crystal	space group	system	theory	remark	surface energy [J/m²]
La2Sn5(131) surface	#65	-	r2SCAN meta-GGA	-	0.69
Nb5Ni4P4(110) surface	#87	terminated by Ni over NbNiP	r2SCAN meta-GGA	-	2.09
MnNiF6(11-20) surface	#148	thickness t = 9.9 Å	LDA+U	doubtful: it includes the strain energy of another functional's geometry	1.32
Mn6FeCo5	Immm	(112) surface	r2SCAN meta-GGA	-	2.56